Computed values

compound, space group, case, theory, remark, result, measured
Al2CuCo, P4/mmm, -, PBEsol+DMFT, -, maximum long-time d-shell magnetic moment in the paramagnetic phase 0.254 μB; max. instantaneous d moment 1.325 μB; quasiparticle mass enhancement 1.395, -
Al3CuCa, Pnma, -, r²SCAN, -, unscreened free-carrier plasma energy ħω_p 4.16 eV; smallest principal value of unscreened ħω_p 2.18 eV; lowest plasmon excitation energy 13.98 eV; solar absorptance at zero transmittance 37 %; VLT (10 nm film) 13 %; bandwidth of hyperbolic dispersion 0.00 eV, -
GaCo2Ge, Fm-3m, "biaxially strained by +4.5% in the (001) plane, cell otherwise fixed", GGA-PBEsol, -, softest optical mode frequency at q = 0 (negative if unstable) 126.7 cm^-1, -
HfLiCsSe3, Cmcm, -, HSE, -, calculated direct band gap 1.94 eV; calculated band-gap energy (incl. SOC) 1.76 eV; calculated spin-orbit-corrected direct band-gap energy 1.82 eV, -
GaOF, Fddd, -, r²SCAN, -, Ga–F nearest-neighbor distance 1.94 Å; Ga–O nearest-neighbor distance 2.00 Å, -
Pm-3m LuPd(100) on Cmcm Gd3NbO7(010), -, -, r²SCAN+rVV10 with HSE06 band edges, this method failed a lab check: a barrier's change between two metals on one substrate; 4f levels left out, n-type Schottky barrier height 0.67 eV; p-type Schottky barrier height 3.59 eV, -
Al4AgBa2Si3, P-4m2, -, r²SCAN, -, unscreened free-carrier plasma energy ħω_p 3.64 eV; smallest principal value of unscreened ħω_p 1.45 eV; lowest plasmon excitation energy 12.48 eV; solar absorptance at zero transmittance 42 %; VLT (10 nm film) 22 %; bandwidth of hyperbolic dispersion 0.00 eV, -
TaNiP, Pnma, -, r²SCAN, -, unit-cell edge length a 6.082 Å; b 3.560 Å; lattice parameter c 7.062 Å; density 11.76 g cm⁻³; mean nearest-neighbour distance 2.372 Å; minimum interatomic distance 2.264 Å, -
TaPrO4, P21/c, at a temperature of 600 K, r²SCAN, -, κ_lat 1.9 W m-1 K-1; isotopically pure lattice thermal conductivity 1.9 W m-1 K-1; κph with boundary scattering for 100 nm grains 1.7 W m-1 K-1; lattice contribution to the thermal diffusivity 0.65 mm²/s; constant-volume heat capacity 2.86 MJ/(m³ K); heat-capacity-weighted anharmonic phonon linewidth as a percentage of frequency 6.4, -
CuC5O2N2H3Br, Pmc21, -, r²SCAN+rVV10, -, R(450 nm) 10 %; R(550 nm) 11 %; R(633 nm) 11 %; R(650 nm) 11 %, -
ZnAg2SiTe4, I-42m, at a temperature of 300 K, r²SCAN+rVV10, -, lattice thermal conductivity along the a axis 1.4 W m-1 K-1; LTC along the b-axis 1.4 W m-1 K-1; lattice thermal conductivity along [001] 0.90 W m-1 K-1, -
AmO2H2Cl, P21/m, -, r²SCAN, -, absolute value of the spin moment μS at the Am site (SOC included) 5.32 μB, -
Ba5Sb4, Cmce, n-type conduction, r²SCAN+SOC, "The undoped crystal's own electrons and holes change the coefficient by 10 μV/K or more up to 10¹⁹ per cm³ at 600 K and up to 10²⁰ at 900 K, and the second set's often at heavier doping and lower temperature too. Those values, of which some even have their sign reversed, hang on the gap, and on giving electrons and holes the same relaxation time. r2SCAN usually makes a gap too narrow. HSE06 gives these bands a gap of 0.69 eV", 600 K Seebeck coefficient when doped to 1e+18 carriers per cubic centimeter 82 uV/K; 600 K Seebeck coefficient when doped to 1e+19 carriers per cubic centimeter -351 uV/K; 600 K Seebeck coefficient when doped to 1e+20 carriers per cubic centimeter -362 uV/K; 600 K Seebeck coefficient when doped to 1e+21 carriers per cubic centimeter -161 uV/K, -
ordered Mg0.125Zn0.875O, P3m1, -, LAK, -, directional harmonic mean hole mass ⟨1/mh*⟩⁻¹ 0.743 m0, -
Ni2Ti3Zr2, C2/m, -, r²SCAN, -, 11 component of the elastic stiffness tensor in Voigt notation 214 GPa; 12 component of the elastic stiffness tensor in Voigt notation 114 GPa; 13 component of the elastic stiffness tensor in Voigt notation 87.7 GPa; 22 component of the elastic stiffness tensor in Voigt notation 150 GPa; 23 component of the elastic stiffness tensor in Voigt notation 115 GPa; 33 component of the elastic stiffness tensor in Voigt notation 183 GPa, -
In3MgTb5, P63/mcm, -, r²SCAN, 4f moments left out; the magnetic order is undecided, net magnetization 0.1 μ_B/atom, -
Hf4BN3, Pm-3m, -, r²SCAN, -, DOS at the Fermi level 0.26 per eV per atom, -
ZnSc3N(10-10) surface, R-3c, 3.5 Å slab, r²SCAN, -, mean nearest-neighbour distance 2.170 Å; slab thickness between the outermost nuclei 2.950 Å; minimum interatomic distance 1.997 Å, -
Ga4NAs2Sb, I-4, "C substituting for N, 1 in 4", r²SCAN, -, unit-cell edge length a 5.487 Å; lattice parameter c 10.99 Å; mean dopant–neighbour distance over the 4 closest atoms 2.006 Å; ΔV_atom/V_atom 0.169 %, -
MgCN2, R-3m, -, GW (G0W0@r²SCAN), -, calculated E_gap 6.7 eV, -
IrRhZr, P63/mmc, Mössbauer signal from 193Ir nuclei, r²SCAN, -, Ir isomer shift relative to Ir metal 0.43 mm/s, -
MnAg2BaS4, I222, -, PBEsol+DMFT, -, maximum long-time d-shell magnetic moment in the paramagnetic phase 3.543 μB; max. instantaneous d moment 3.749 μB, -
TiCrAgS4, P2, -, r²SCAN shifted to the HSE06 gap, -, calculated absorption onset relative to the band gap 0.18 eV; photon energy at which the direct absorption coefficient reaches 10 μm⁻¹ 1.69 eV; direct absorption coefficient at 589 nm 29 per μm; photovoltaic efficiency limit of a 0.5 μm film from direct optical transitions 28.7 %, -
ZnFe2O4, I41/amd, -, WC, doubtful: it includes the strain energy of another functional's geometry, ΔHf -1.3 eV atom⁻¹, "ZnFe2O4 (cubic, Fd-3m): formation enthalpy -1171 kJ/mol"